DFT results

W3TeSe5 (C2/m) / r2SCAN+rVV10 / volume 22 Å³/atom
ZnAl2 (No. 62) / r2SCAN meta-GGA / volume 16 Å³/atom
rutile manganese dioxide / spin-polarised G0W0@HSE06 (with PBE+U's spin-orbit coupling added) / splitting of the conduction edge between the spins by G0W0 from HSE06 with spin-orbit coupling 0.00 eV / band gap by G0W0 from HSE06 with spin-orbit coupling 1.70 eV / margin from the conduction edge up to the lowest empty d level by G0W0 from HSE06 with spin-orbit coupling 0.00 eV
dolomite-type MgCdC2O6 (R-3) / DFT (PBE) / formation energy -1.7 eV/atom
YLuO3 (No. 156) / DFT (PBE) / static dielectric constant 22
Ca3TlCd2 (No. 164) / PET-OMAD-S (machine-learned potential) / transverse speed of sound in a polycrystal 1.953 km/s / elastic Debye temperature 214.8 K
hexagonal gallium(II) sulfide, sheet, 4 layers / PBE+D3(BJ) / cleavage energy 0.3 J/m2
TiSiC2 (P-4m2), -2% biaxial strain in the (110) plane / DFT (PBE) / energy relative to the unstrained cell 7.377 meV/atom / mean in-plane stress, positive in tension -5.151 GPa